Computed values

Within r2SCAN, NiW₂B₂ (space group Immm) is found to have a bulk modulus of 348 GPa.